First-principles data

compound & symmetry & case & theory & remark & result \\
\hline
orthorhombic BiPd₅ & Cmme & +0.75% [100] uniaxial strain & r²SCAN & - & longest Pd–neighbour distance in the first coordination sphere 3.035 Å; mean strain normal to the load axis -0.293 % \\
In5GaSe6 & Cm & - & HSE06+D3(BJ) & - & harmonic average of the effective mass of holes over crystal directions 0.524 m0; mixing enthalpy with respect to C2/m GaSe and C2/m InSe 4.930 meV atom⁻¹ \\
monoclinic P₆Pa₂PuSr₃ & C2/m & - & r2SCAN+rVV10 & - & free-carrier plasma frequency 1.48 eV; Fermi velocity vF (rms) 1.96 ×10⁵ m/s; bulk resistivity × electron mean free path 48.8 ×10⁻¹⁶ Ω m²; ħω_p,min 1.32 eV; largest principal value of ωp 1.66 eV; resistivity × MFP along the best axis 41.1 ×10⁻¹⁶ Ω m² \\
KNa4SnSb3 & P21/c & - & r2SCAN+rVV10 & - & mean Bader basin volume V_Bader of K 22.6 Å3; mean Bader basin volume V_Bader of Na 11.5 Å3; mean Bader basin volume V_Bader of Sn 29.4 Å3; mean Bader basin volume V_Bader of Sb 59.1 Å3 \\
tetragonal Fe₄InTi₅ & P4/mmm & - & r²SCAN & - & wavelength of the reflectance dip 440 nm; dip reflectance 47 % \\
cubic Ga₄MnO₈Zn & F4̄3m & - & MACE-MPA-0 (machine-learned potential) & - & S-wave velocity of the polycrystalline material 3.328 km s⁻¹; elastic Debye temperature θD 498.4 K \\
monoclinic Pt₃Y₂ & C2/m & - & r²SCAN & - & Y 4d electron count per atom (filled states) 2.0; occupied Y 4d band center relative to the Fermi level -2.96 eV; Pt 5d electron count per atom (filled states) 9.0; occupied Pt 5d band center relative to the Fermi level -3.33 eV \\
Sr4Rh & Cmce & - & r2SCAN+rVV10 & - & exfoliation energy (E_exf) 45.5 meV/Å^2; E_exf 270 meV atom⁻¹; monolayer density of states at the Fermi level 0.68 per eV per atom; monolayer WF 2.63 eV; layer thickness d (between outermost atomic centres) 4.69 Å \\
YIr/AlGaN₂ (101̄0) contact & - & - & r²SCAN & - & interface energy E_int 0.03 J m⁻² \\
tetragonal B₂Ru₅VZr₂ & P4/mbm & - & r²SCAN & - & zirconium 4d density of states at the Fermi energy per eV per zirconium atom 0.22; vanadium 3d density of states at the Fermi energy per eV per vanadium atom 0.35; ruthenium 4d density of states at the Fermi energy per eV per ruthenium atom 0.29; boron 2p density of states at the Fermi energy per eV per boron atom 0.11 \\
trigonal Cs₂DyS₄Tb & P3̄m1 & - & HSE & 4f levels left out & calculated energy band gap 3.06 eV \\
monoclinic BiCuSe₃ & C2/m & - & r2SCAN+rVV10 & - & resistivity × MFP, worst axis 183 ×10⁻¹⁶ Ω m² \\